r2SCAN meta-GGA run on VHfTaC3 (No. 107), (110) slab, 4.4 Å thick layer finished: density of states within about 0.2 eV of the Fermi level = 0.443 states/eV per atom
DFT-LDA run on rutile IrO2, under uniaxial strain of +1% in the [110] direction finished: density of states within about 0.2 eV of the Fermi level = 0.474 states/eV per atom, energy relative to the unstrained cell = 1.467 meV/atom, uniaxial stress, positive in tension = 4.774 GPa
r2SCAN meta-GGA run on Ir3Si (No. 225) finished: density of states within about 0.2 eV of the Fermi level = 1.316 states/eV per atom, mean Fermi velocity = 2.365 10⁵ m/s
r2SCAN meta-GGA run on AgInAu2Sn2 (No. 160) finished: density of states within about 0.2 eV of the Fermi level = 0.306 states/eV per atom, Drude plasma energy (mean over directions) = 6.198 eV, Drude plasma energy (in the basal plane) = 6.269 eV, Drude plasma energy (along c) = 6.053 eV, resistivity times mean free path, ρλ (mean over directions) = 14.14 10⁻¹⁶ Ω m², resistivity times mean free path, ρλ (in the basal plane) = 13.67 10⁻¹⁶ Ω m²